Computed values

Nb<sub>3</sub>Te<sub>4</sub> (P6<sub>3</sub>/m)
functional: r²SCAN
unit-cell volume: 370.6 Å³
number of atoms in the cell: 14

KHC<sub>2</sub>O<sub>4</sub> (P2<sub>1</sub>/c)
functional: r²SCAN+rVV10
unit-cell volume (32 atoms): 385.0 Å³
volume per atom: 12.03 Å³

Ga<sub>2</sub>Ge<sub>2</sub>La (P6<sub>3</sub>/mmc)
functional: PBE
unit-cell volume (10 atoms): 243.8 Å³

Co<sub>4</sub>Ni<sub>3</sub>Pt<sub>3</sub> (Cmmm)
functional: PET-OMat-S (machine-learned potential)
unit-cell volume: 248.0 Å³
number of formula units Z: 2

YCl (P63mc)
functional: LDA
unit-cell volume (4 atoms): 95.90 Å³

BCo<sub>31</sub>CrSi<sub>15</sub> (Pm)
functional: r²SCAN
unit-cell volume (48 atoms): 500.2 Å³

Au<sub>2</sub>CsF<sub>8</sub>K (Imm2)
functional: SG4
unit-cell volume: 445.7 Å³
number of atoms in the cell: 24

C40 NbSi<sub>2</sub> (P6<sub>4</sub>22)
functional: MS-PBEl
unit-cell volume (9 atoms): 130.9 Å³
volume per atom: 14.54 Å³

Au8Ge2Bi (C2/m)
functional: r²SCAN
unit-cell volume (22 atoms): 442.9 Å³
volume per atom: 20.13 Å³

schiavinatoite (BNbO<sub>4</sub>)
functional: PBEsol
unit-cell volume (24 atoms): 211.2 Å³
volume per atom: 8.798 Å³

AsClO<sub>4</sub>Th (Cmcm)
functional: r²SCAN
unit-cell volume: 487.5 Å³
number of atoms in the cell: 28

AsCa<sub>4</sub>OP (I4mm)
functional: PET-OMat-S+D3(BJ) (machine-learned potential)
unit-cell volume (Z = 2): 303.3 Å³

B3PAsSb (Cm)
functional: PET-OMat-S (machine-learned potential)
unit-cell volume: 173.8 Å³
number of formula units Z: 2
volume per atom: 14.48 Å³

InGa2Al3Sb6 (Cm)
functional: PBEsol
unit-cell volume: 717.1 Å³
number of formula units Z: 2

HgTe<sub>3</sub>Zn<sub>2</sub> (P1)
functional: HSE06
unit-cell volume (Z = 2): 334.2 Å³

Na2NiVF7 (Imma)
functional: PBE+U
unit-cell volume: 579.5 Å³
number of atoms in the cell: 44